[r2SCAN+rVV10] C12H9Br2O4P [Pc]: calculated E_gap = 4.2 eV
[r²SCAN] La2ZnSnO6 [R-3], (10-14) surface, ending in 2 O over La2ZnSnO2: specific surface energy = 1.1 J m-2
[r²SCAN] MnFe [C2/m]: Mn 3d contribution to N(EF) in states per eV per Mn atom = 0.33, Fe 3d contribution to N(EF) in states per eV per Fe atom = 0.59
[r²SCAN] SrHBr [P4/nmm, No. 129], absolute temperature 300 K: cutoff frequency for 50% of the phonon heat transport = 76 cm-1, cutoff frequency for 90% of the phonon heat transport = 113 cm-1
[r2SCAN shifted to the HSE06 gap + spin-orbit coupling] KBi2CuS4 [Cmc21]: RI at 589 nm (along a) = 3.98, RI at 589 nm (along b) = 3.83, nc(589 nm) = 4.04
[r²SCAN] MgAg2SnS4 [P-42m, No. 111], Cl substitutional on S, 1 out of 16: net spin magnetisation per cell = 1 Bohr magnetons, largest local magnetic moment (spin contribution) = 0.191 Bohr magnetons
[r2SCAN+rVV10] Cs3SbS3(100) surface [P213, No. 198], top layer S, then 2 Cs: calculated band gap energy at the crystal face = 2.78 eV
[r2SCAN+rVV10] AgZn2InTe4 [I-4, No. 82]: bulk modulus K = 49 GPa
[r²SCAN] SrCu3In3 [Pmmn, No. 59]: C_abs/V of a small sphere in water (400–700 nm) = 18 μm²/μm³, C_abs/V of a small sphere in water (700–1350 nm) = 3.4 μm²/μm³
[r²SCAN] Ba(AsF6)(BF4) [Pnma], (100) surface, ending in 3 F over F, As and 3 F, from the bulk band edges: surface EA = 4.5 eV
[r²SCAN] RbPu(SO4)2 [P2/c]: energy above the ground-state hull = 0.0 meV per atom, cohesive energy of the solid = 4.89 eV per atom, crystal density = 4.66 g cm⁻³, SOC-corrected formation energy = -2.162 eV per atom
[rev-vdW-DF2] NaHSe [Amm2, No. 38]: cell volume per atom = 21 Å^3/atom
[PBEsol] V3Cr2Ga(0001) surface [P-3m1, No. 164], spin-paired calculation: work function = 4.5 eV
[r2SCAN+rVV10] C21H14N2O3 [P21]: closest C–H contact distance = 1.08 Å, closest C–O contact distance = 1.23 Å, closest C–N contact distance = 1.29 Å, dNN(C–C) = 1.37 Å
[PBEsol+D3] RbBeSb [P63/mmc, No. 194]: orientationally averaged effective hole mass (harmonic average) = 0.276 m₀, Hill shear modulus = 23.57 GPa, VRH Young's modulus = 56.91 GPa, C11 = 91.19 GPa, C12 = 23.85 GPa
[r2SCAN+U] Ba3Co3(TeO6)(PO4)2 [P321, No. 150]: stiffness coefficient c11 = 109 GPa, stiffness coefficient c12 = 56.2 GPa, stiffness coefficient c13 = 74.6 GPa, stiffness coefficient c33 = 166 GPa, stiffness coefficient c44 = 39.9 GPa, stiffness coefficient c14 = 6.2 GPa
[r2SCAN+rVV10] Sb(0001) in contact with Mo-ended A15-type Mo3Si(001): work of separation = 2.20 J m-2, work of adhesion (capped at twice the metal surface energy) = 0.60 J m-2, contact angle (CA) = 0 deg, interfacial distance = 1.26 Å
[r2SCAN+rVV10] CuMgIn2Te4 [I-42m, No. 121]: bare conduction-electron plasma energy Ep = 2.82 eV, lowest of the three principal unscreened plasma energies = 2.45 eV, position of the lowest plasmon resonance = 0.98 eV, extent of the optically clear region above the plasmon energy = 0.15 eV, total solar absorptance of an opaque surface = 71 %, luminous transmittance T_lum for a 10 nm thin film = 56 %
[r²SCAN] ScYTl2Te3S [Pm]: mean distance d_avg of the 6 nearest atoms from the Sc site = 2.910 Å
[r2SCAN+U] ScAl2MoO6 [P-3m1, No. 164]: bulk modulus K = 216 GPa
[r²SCAN] Ca2MgMoO6 [P21/c], (10-1) surface, ending in O over O: occupied surface-state level above the bulk VBM = 0.61 eV, average surface stress (fxx + fyy)/2 (positive in tension) = 0.1 N/m
[r²SCAN] Hf2MnFe3 [R-3m, No. 166]: net spin moment = 1.2 μB/atom
[r2SCAN + spin-orbit coupling] Ag3PO4 [I-42m] (remark: The undoped crystal's own electrons and holes change the coefficient by 10 μV/K or more up to 10¹⁹ per cm³ at 600 K and up to 10²⁰ at 900 K, and the second set's often at heavier doping and lower temperature too. Those values, of which some even have their sign reversed, hang on the gap, and on giving electrons and holes the same relaxation time. r2SCAN usually makes a gap too narrow. HSE06 gives these bands a gap of 1.64 eV): undoped Seebeck coefficient at room temperature = -415 μV K⁻¹, undoped Seebeck coefficient at 600 K = -219 μV K⁻¹, undoped Seebeck coefficient at 900 K = -165 μV K⁻¹
[SG4] Ti3SiC [Pm-3m]: cell volume per atom = 14 Å^3/atom
[r2SCAN+rVV10 with HSE06 band edges] Cu2MgGeTe4 [I-42m, No. 121], Cu vacancy, growth conditions most conducive to defect formation: formation energy at the VBM for charge state 0 = 0.49 eV, formation energy at the VBM for charge state -1 = 0.54 eV
[r²SCAN] Ru2SeS3 [P21, No. 4]: formation enthalpy = -0.6 eV per atom
[r2SCAN+D4] UBi2O6 [P-3m1, No. 164], biaxially strained by +3% in the (0001) plane: calculated smallest direct gap = 1.997 eV
[r²SCAN] HoAu [Cmcm], (110) surface: specific surface energy = 1.2 J m-2
[HSE06 + spin-orbit coupling] Sc2S3 [P-1], electrons: absolute Seebeck coefficient S(T = 600 K) at doping level N = 1e+18 cm⁻³ = -692 μV K⁻¹, absolute Seebeck coefficient S(T = 600 K) at doping level N = 1e+19 cm⁻³ = -494 μV K⁻¹, absolute Seebeck coefficient S(T = 600 K) at doping level N = 1e+20 cm⁻³ = -295 μV K⁻¹, absolute Seebeck coefficient S(T = 600 K) at doping level N = 1e+21 cm⁻³ = -103 μV K⁻¹
[r2SCAN+U] CH3CeO7S [P41, No. 76]: mean atoms-in-molecules (AIM) basin volume for Ce = 17.4 Å³, mean atoms-in-molecules (AIM) basin volume for H = 3.1 Å³, mean atoms-in-molecules (AIM) basin volume for C = 6.4 Å³, mean atoms-in-molecules (AIM) basin volume for S = 3.4 Å³, mean atoms-in-molecules (AIM) basin volume for O = 15.3 Å³
[r2SCAN+U+rVV10] NaLiFe2Cl8 [I-4m2, No. 119]: energy above the ground-state hull = 68 meV per atom, crystal density = 2.33 g cm⁻³
[r²SCAN] VW3Mo4 [Pmmm, No. 47]: shear modulus = 132 GPa, Young's modulus = 342 GPa, transverse contraction ratio = 0.30, crystal density = 13.3 g cm⁻³, B = 281 GPa, universal anisotropy = 0.17